Calculations on Sr2GeO4 (space group #14) with r2SCAN yield an ε(0) of 12.2.